DFT results

formula, functional, remark, result
R-3m NaHF2(01-12) on P63/mmc InSe(0001), r2SCAN+rVV10, -, work of interfacial separation 0.20 J m-2; d_min (film–substrate) 3.14 angstrom; interface dipole -0.18 eV
cubic ScAl3(100)/tetragonal InGaSb2(001) [zincblende (100)], r2SCAN+rVV10, this method failed a lab check: work of separation, work of interfacial separation 1.27 J m-2